Calculated properties

r²SCAN and HSE06 predicts that LaScIrO6 (P-31c) has an ε_inf of 5.30, an ionic part of the relative permittivity of 19.4, an index of refraction (n) of 2.30, a birefringence of 0.194, a sub-gap reflectivity R of 0.155 and an electronic polarisability of 17.6 Å³ per formula unit.
r2SCAN gives LaNi2Si (R-3m) a net magnetic moment μ of 0.0 μB per atom.
PET-OMat-S (machine-learned potential) predicts that Cs4BeSb2 (R-3m) has an elastic stiffness constant C44 of 3.15 GPa, a Voigt-Reuss-Hill Poisson ratio ν_VRH of 0.309, a polycrystalline longitudinal sound velocity of 2.111 km/s, a vt (polycrystal) of 1.110 km/s and a Debye temperature from elastic wave velocities of 99.06 K.
r2SCAN predicts that Ba2Sc2O5 (Pbam) has a shear modulus of 53.6 GPa, a modulus of elasticity of 138 GPa, a Poisson's ratio (μ) of 0.29, a crystal density of 5.24 g/cc, a bulk modulus (K) of 108 GPa and a universal elastic anisotropy index of 0.65.
r2SCAN predicts that TaCrIr2 (I4/mmm) has a calculated E_gap of 0.0 eV.
r²SCAN+rVV10 with HSE06 band edges gives a HoRh(100) (Pm-3m)/CaO(100) (Fm-3m) Schottky contact (remark: this method failed a lab check: a barrier's change between two metals on one substrate; 4f levels left out) a Schottky barrier Φn of 2.19 eV and a Schottky barrier Φp of 3.13 eV.
r²SCAN+rVV10 gives V2CS2 (R-3m) a PDOS(EF) of vanadium 3d orbitals per eV per atom of V of 0.58, a PDOS(EF) of carbon 2p orbitals per eV per atom of C of 0.074 and a PDOS(EF) of sulfur 3p orbitals per eV per atom of S of 0.16.
PBEsol predicts that the (2-1-19) face of Y8TiN6 (R-3) has a workfunction of 2.7 eV.
r²SCAN with spin–orbit coupling predicts that full-Heusler Fe2TaAl has a ΔSO of 0.069 eV, an energy separation of the spin-split valence bands of 0.00 meV, a linear-in-k valence-band spin-splitting parameter of 0.00 eV Å, a spin-orbit-induced spin splitting in the conduction band of 0.00 meV and a spin-splitting coefficient α for conduction electrons of 0.00 eV Å.
HSE06+BSE predicts that Sr2P2O7 (C2/m) has an EB of the lowest-lying direct exciton of 0.990 eV, a photon energy of the first optically allowed exciton resonance of 6.006 eV and a n(589 nm) with excitonic effects of 1.709.
r²SCAN+SOC gives TiCu4Al3 (P4/mmm) an average DOS within approximately ±0.2 eV of the Fermi level of 0.309 states/eV per atom.
r²SCAN+rVV10 gives KEuCu2Te4 (P4mm) an EFG Vzz (K) of -0.17 ×10²¹ V/m², a ηQ(K) of 0.00, an unsigned quadrupole coupling constant (QCC) of K of 0.247 MHz, a K NQR frequency ν_NQR (highest line) of 0.124 MHz, an EFG Vzz (Eu) of 0.64 ×10²¹ V/m² and a ηQ(Eu) of 0.00.
r²SCAN with spin–orbit coupling gives conduction electrons in MgCd4S5 (R3m) a thermoelectric power (TEP) at 600 K with doping of 1e+18 per cubic centimetre of -372 uV/K, a thermoelectric power (TEP) at 600 K with doping of 1e+19 per cubic centimetre of -186 uV/K and a thermoelectric power (TEP) at 600 K with doping of 1e+20 per cubic centimetre of -55 uV/K.
PBEsol+DMFT predicts that CdMnGe (P4/nmm) has a largest screened d-shell local moment in the paramagnetic phase of 3.119 μ_B and a highest instantaneous on-site magnetic moment of the d electrons of 3.364 μ_B.
As measured, ZrTiO4 (Pbcn) has a refractive index of 2.2 (film, at 500 nm). HSE06 predicts that zirconium titanate (P2/c) has an ε_inf of 5.19, an index of refraction (n) of 2.28, a birefringence of 0.147, a sub-gap reflectivity R of 0.152 and an electronic polarisability of 8.85 Å³ per formula unit.
r2SCAN predicts that LiNi2Si (Fm-3m) has a CIELAB lightness L* of 75, an a* of 1, a b* value of 6 and a CIELAB chroma of 7.
r²SCAN+rVV10 gives C10H7F2N3O (P-1) a bulk modulus K of 14 GPa.
r²SCAN with spin–orbit coupling predicts that TiVCo2 (P4/mmm) has a spin-only saturation magnetization μ₀M_s of 0.69 T.
r²SCAN+rVV10 predicts that C10H8N12O2Zn2 (C2/c) has an unsigned quadrupole coupling constant (QCC) of O of 8.38 MHz and an O NQR frequency ν_NQR (highest line) of 2.26 MHz.
r2SCAN predicts that Hf3Pt3Sb4 (I-43d) has a conduction-band density-of-states effective mass of 0.98 m_e, a Nc at 300 K of 2.4e+19 cm^-3, an energy difference between the first and second conduction bands of 0.00 eV, a mh* of 1.4 m_e, a density of states effective mass of holes of 10 m_e and a Nv at 300 K of 7.9e+20 cm^-3.
r2SCAN predicts that Ca3Ni2Sn7 (Cmmm) has a density of states at the Fermi energy of 0.47 per eV per atom.
r2SCAN predicts that YIrIn4 (Pmma) has an indium 5p occupation number per atom of 2.1 and a centroid of the occupied In 5p PDOS (EF = 0) of -3.98 eV.
r²SCAN+rVV10 gives Fm-3m Ag(100) on I4/mmm Cs2HgO2(001) (remark: this method failed a lab check: work of separation) a work per unit area to separate the interface into two free surfaces of 0.295 J m⁻².
r²SCAN+rVV10 predicts that SrSn5Te6 (C2/m) has an effective mass of electrons at an angle of 8° to [10−1] of 0.12 m_e and a conduction-band effective mass normal to that direction of 0.25 m_e.